Computed values

Formula & Symmetry & Functional & Result \\
\hline
C14H16CuN2O6 & P2_1/c, monoclinic & r²SCAN+rVV10 & electron affinity (EA) of a single layer 3.05 eV; monolayer thickness t (top to bottom atomic plane) 6.95 angstrom; d_interlayer (bulk) 5.77 angstrom; closest interlayer contact distance 1.82 angstrom \\
IrSBr & Pmmn, orthorhombic & r²SCAN+rVV10 & electron affinity (EA) of a single layer 5.04 eV; monolayer thickness t (top to bottom atomic plane) 5.68 angstrom; d_interlayer (bulk) 7.97 angstrom; closest interlayer contact distance 3.74 angstrom \\
EuIF & P4/nmm, tetragonal & r²SCAN+rVV10 & electron affinity (EA) of a single layer 2.41 eV; net moment μ_net of the free-standing layer 7 μB per formula unit; monolayer thickness t (top to bottom atomic plane) 5.97 angstrom; layer strain upon isolation from the bulk -0.9 %; d_interlayer (bulk) 8.77 angstrom; closest interlayer contact distance 4.18 angstrom \\
LiSnI3 & Cmc2_1, orthorhombic & r²SCAN+rVV10 & electron affinity (EA) of a single layer 3.56 eV; monolayer thickness t (top to bottom atomic plane) 8.60 angstrom; d_interlayer (bulk) 11.53 angstrom; closest interlayer contact distance 4.21 angstrom \\